Calculated properties

According to PBEsol, TaNb$_3$As$_2$P$_2$ in Pmm2 has a unit cell volume (8 atoms) of 130.6 Å³.
According to HSE06, RbKBr$_2$F$_2$ in Cmcm has a unit cell volume of 630.0 Å³ and a number of atoms in the cell of 24.
At the PBE level, OsRu$_3$GeSn$_3$ in P1 shows a unit cell volume (8 atoms) of 138.9 Å³ and a volume per atom of 17.37 Å³.
At the r2SCAN level, ScIn3O6 in C2 shows a unit cell volume of 2050 Å³ and a number of atoms in the cell of 160.
At the BEEF-vdW level, Mo$_2$Zn$_2$C in P6$_3$/mmc shows a unit cell volume (Z = 2) of 149.6 Å³.
At the r2SCAN+rVV10 level, BaSi2O2N2 in Pbcn shows a unit cell volume (28 atoms) of 366.8 Å³ and a volume per atom of 13.10 Å³.
According to r2SCAN, fluorite-type cobalt disilicide has a unit cell volume (Z = 4) of 150.1 Å³ and a volume per atom of 12.51 Å³.
At the HSE06 level, NaBaAl$_3$N$_4$ in P$\bar{1}$ shows a unit cell volume of 459.0 Å³ and a number of atoms in the cell of 36.